First-principles data

At the r²SCAN+D4 level, hexagonal LiOH·3H2O in P63, hexagonal shows a conventional cell volume (Z = 2) of 168.5 Å³ and a volume per atom of 7.020 Å³.
According to r2SCAN, orthorhombic CGaNb3 in Cmcm, orthorhombic has a unit cell volume of 297.4 Å³, a number of atoms in the cell of 20 and a volume per atom of 14.87 Å³.
At the PBEsol level, GaAl5P6 in C222 shows a unit cell volume (Z = 2) of 489.9 Å³.
According to PET-OMAD-S (machine-learned potential), Ga3Al3P4As2 in P3m1 has a cell volume V of 253.2 Å³, a number of formula units Z of 1 and a volume per atom of 21.10 Å³.
At the PET-OMAD-S+D3(BJ) (machine-learned potential) level, B3 beryllium telluride shows a unit cell volume of 170.5 Å³, a number of formula units Z of 4 and a volume per atom of 21.31 Å³.
According to PBEsol, RbLiGeF6 in P312 has a unit cell volume of 140.1 Å³ and a number of formula units Z of 1.
At the GFN1-xTB (tight binding) level, trigonal Ge4SiSn in P3m1, trigonal shows a volume of the conventional unit cell of 150.6 Å³ and a number of formula units Z of 1.
According to r2SCAN, hexagonal Cu2LaSn in P63/mmc, hexagonal has a cell volume V of 166.6 Å³ and a number of formula units Z of 2.
According to r2SCAN, BaMoN2 in P4/nmm has a volume of the unit cell of 132.3 Å³, a number of atoms in the cell of 8 and a volume per atom of 16.54 Å³.
According to PET-OMat-S (machine-learned potential), orthorhombic CrV11 in Cmmm, orthorhombic has a cell volume V (Z = 2) of 318.3 Å³ and a volume per atom of 13.26 Å³.
At the r2SCAN level, cubic Pd3S4Sm in Pm-3n, cubic shows a volume of the conventional unit cell (16 atoms) of 301.9 Å³.
At the r²SCAN+rVV10 level, rhombohedral Al3H3Li4 in R-3m, rhombohedral shows a unit cell volume (hexagonal axes, Z = 3) of 340.8 Å³.
At the LDA level, monoclinic Br3GaRb in C2/m, monoclinic shows a cell volume V (Z = 4) of 659.6 Å³.
According to r2SCAN, orthorhombic LaO4Pr2Se3Sm in Amm2, orthorhombic has a volume of the unit cell (Z = 2) of 448.1 Å³.
At the r²SCAN+U level, orthorhombic CrNa2O3 in Cmcm, orthorhombic shows a cell volume V (Z = 4) of 343.0 Å³.
According to LDA, tetragonal AsIn2P in P-4m2, tetragonal has a volume of the conventional unit cell (4 atoms) of 105.0 Å³.
According to PBE+D3(BJ), hexagonal MoS2Se2W in P-6m2, hexagonal has a unit-cell volume of 111.0 Å³ and a number of atoms in the cell of 6.
At the r2SCAN level, NiMo8 in I4/mmm shows a conventional cell volume of 272.9 Å³ and a number of formula units Z of 2.
According to r2SCAN, trigonal Ge3SbTe2 in P3m1, trigonal has a cell volume V of 164.9 Å³, a number of atoms in the cell of 6 and a volume per atom of 27.48 Å³.
At the r2SCAN level, hexagonal CaHfS2 in P63/mmc, hexagonal shows a unit cell volume of 156.1 Å³ and a number of atoms in the cell of 8.
According to r2SCAN, cubic Ti3W5 in Im-3m, cubic has a volume of the unit cell (16 atoms) of 253.9 Å³.
At the r2SCAN level, orthorhombic CuNbNiRu in Pmmm, orthorhombic shows a unit cell volume of 52.81 Å³ and a number of formula units Z of 1.
At the LDA level, rhombohedral Al4As2GaSb3 in R3m, rhombohedral shows a cell volume V (hexagonal axes, 30 atoms) of 785.3 Å³.
At the PBEsol level, monoclinic CaCoCuLa in C2, monoclinic shows a volume of the conventional unit cell of 173.1 Å³, a number of formula units Z of 2 and a volume per atom of 21.63 Å³.
At the r2SCAN level, C3Si2Ti5 MAX phase shows a unit cell volume (hexagonal axes, 30 atoms) of 370.5 Å³.
According to MACE-MPA-0 (machine-learned potential), tetragonal GaMgPd4Zn2 in P4/mmm, tetragonal has a volume of the unit cell (8 atoms) of 119.5 Å³.
At the PBEsol+U level, trigonal Mg2SSe in P3m1, trigonal shows a cell volume V of 291.4 Å³, a number of formula units Z of 3 and a volume per atom of 24.28 Å³.
At the PBEsol level, tetragonal InN2Sc in I-42d, tetragonal shows a unit cell volume of 237.5 Å³ and a number of formula units Z of 4.
At the r²SCAN+rVV10 level, Cu2SiTe4 in I-42m shows a unit cell volume of 377.6 Å³, a number of formula units Z of 2 and a volume per atom of 26.97 Å³.
At the SevenNet-l3i5+D3(BJ) (machine-learned potential) level, monoclinic BrCl5N2Y4 in Cm, monoclinic shows a conventional cell volume (24 atoms) of 540.4 Å³.
According to PBEsol, orthorhombic As3Mg2PSn2 in Amm2, orthorhombic has a unit cell volume of 862.0 Å³ and a number of formula units Z of 4.
At the PBEsol level, monoclinic Al3CeIn5Pd2 in Cm, monoclinic shows a cell volume (Z = 2) of 452.9 Å³.